Computed values

PrZn$_{2}$Al$_{2}$ [I4/mmm] / r2SCAN / mean Pr on-site force constant 104 N/m / mean Zn on-site force constant 102 N/m / mean Al on-site force constant 96 N/m
Ga$_{2}$CrMoO$_{6}$ [C2/c] / r2SCAN+U / mean Ga on-site force constant 365 N/m / mean Cr on-site force constant 343 N/m / mean Mo on-site force constant 372 N/m / mean O on-site force constant 253 N/m
C2H3N [Cmc21] / r2SCAN+rVV10 / mean C on-site force constant 863 N/m / mean H on-site force constant 223 N/m / mean N on-site force constant 648 N/m
GdScSi [I4/mmm] / r2SCAN / mean Gd on-site force constant 91 N/m / mean Sc on-site force constant 96 N/m / mean Si on-site force constant 97 N/m
β-copper tetraiodomercurate / r2SCAN+rVV10 / mean Cu on-site force constant 47 N/m / mean Hg on-site force constant 63 N/m / mean I on-site force constant 75 N/m
lithium formate monohydrate (CH$_{3}$LiO$_{3}$) / r2SCAN+rVV10 / mean Li on-site force constant 88 N/m / mean H on-site force constant 237 N/m / mean C on-site force constant 933 N/m / mean O on-site force constant 465 N/m
Ti7O13 [P-1] / r2SCAN+U / mean Ti on-site force constant 301 N/m / mean O on-site force constant 202 N/m
C40 niobium digermanide / r2SCAN / mean Nb on-site force constant 203 N/m / mean Ge on-site force constant 139 N/m